Calculated properties

compound; space group; theory; result
VMoSi₄; C2/m, monoclinic; PBEsol; volume of the unit cell (Z = 2) 154.8 Å³
PdCoGeSi; Pmn2₁, orthorhombic; PBE; "volume of the unit cell (Z = 2) 113.0 Å³; volume per atom 14.12 Å³"
MgZn₃Se₃Te; Pmm2, orthorhombic; HSE06; "volume of the unit cell 203.1 Å³; number of formula units Z 1"
lutetium sesquitelluride (Lu₂Te₃); Fddd, orthorhombic; r²SCAN; "volume of the unit cell 2665 Å³; number of atoms in the cell 80"